{"compound": "K4NaU3O12", "space_group": "#229", "method": "DFT-r2SCAN", "net spin moment (with spin-orbit coupling) [μB per formula unit]": 0.00}
{"compound": "NaTlAg2Te2", "space_group": "#164", "method": "r2SCAN+rVV10", "energy above hull [meV/atom]": 32, "cohesive energy [eV/atom]": 2.88, "density [g/cm³]": 7.07, "formation energy with spin-orbit coupling [eV/atom]": -0.382}
{"compound": "CaY2InN", "space_group": "#123", "method": "DFT-r2SCAN", "quadrupole coupling size (N) [MHz]": 0.153, "highest NQR line (N) [MHz]": 0.114}
{"compound": "Ag2Zn2Al", "space_group": "#15", "method": "DFT-r2SCAN", "field gradient Vzz (Al) [×10²¹ V/m²]": -0.72, "field gradient's asymmetry (Al)": 0.98, "quadrupole coupling size (Al) [MHz]": 2.55, "highest NQR line (Al) [MHz]": 0.679}
{"compound": "Ho5Mg24", "space_group": "#217", "method": "DFT-r2SCAN", "formation energy [eV/atom]": -0.05}
{"compound": "I4/mcm Ta5Si3(101) grown on P-4m2 InGaSb2(100) [zincblende (110)]", "method": "r2SCAN+rVV10", "shortest distance across [Å]": 2.48, "interface dipole [eV]": -0.583}
{"compound": "CrO3", "space_group": "#14", "method": "r2SCAN+rVV10 shifted to the HSE06 gap", "refractive index at 589 nm (along c)": 2.21, "refractive index at 589 nm (along b)": 2.24, "refractive index at 589 nm (perpendicular to the bc plane)": 2.30, "experimental value": "CrO3 (Ama2): refractive index = 1.874 (film, at 564 nm)"}
{"compound": "(100)-oriented ordered AlP0.4As0.6 surface", "space_group": "#5", "system": "t_film = 13.3 Å", "method": "BEEF-vdW", "calculated smallest direct gap [eV]": 0.728}
{"compound": "Cs2CaAt2Cl2", "space_group": "#139", "method": "r2SCAN+rVV10", "mean Bader charge (Cs) [e]": 0.82, "mean Bader charge (Ca) [e]": 1.56, "mean Bader charge (At) [e]": -0.76, "mean Bader charge (Cl) [e]": -0.84}
{"compound": "SrAgZn2", "space_group": "#31", "method": "DFT-r2SCAN", "electrons per atom (filled shells, Ag 4d)": 9.9, "band centre from the Fermi level (filled shells, Ag 4d) [eV]": -5.18, "electrons per atom (filled shells, Zn 3d)": 10, "band centre from the Fermi level (filled shells, Zn 3d) [eV]": -7.45}
{"compound": "Ag2CdSnTe2Se2", "space_group": "C2", "method": "DFT-HSE06", "calculated least direct gap [eV]": 0.67, "calculated band gap with spin-orbit coupling [eV]": 0.52}
{"compound": "NbSbF10", "space_group": "P-1", "method": "r2SCAN+rVV10", "energy above hull [meV/atom]": 0.0, "cohesive energy [eV/atom]": 4.44, "density [g/cm³]": 3.95, "formation energy with spin-orbit coupling [eV/atom]": -2.902}
{"compound": "Y6GeSi2Te3", "space_group": "#12", "method": "r2SCAN+rVV10", "reflectance (450 nm) [%]": 33, "reflectance (550 nm) [%]": 35, "reflectance (633 nm) [%]": 39, "reflectance (650 nm) [%]": 39}
{"compound": "Mg6CdZnO8", "space_group": "P4/mmm", "method": "DFT-r2SCAN", "formation energy [eV/atom]": -2.51}
{"compound": "R3m BaTiO3(11-20)/R-3m SmSI(0001)", "method": "r2SCAN+rVV10 with HSE06 band edges", "remark": "4f levels left out", "valence offset (film less substrate) [eV]": -0.342, "conduction offset (film less substrate) [eV]": 0.148}
{"compound": "Cs2PtI2Br4", "space_group": "#139", "method": "r2SCAN+rVV10 shifted to the HSE06 gap", "calculated onset above band gap [eV]": 0.71, "onset of direct absorption at 10 per μm [eV]": 2.47, "direct absorption at 589 nm [per μm]": 0.43, "efficiency of an ideal solar cell 0.5 μm thick by direct absorption [%]": 12.7}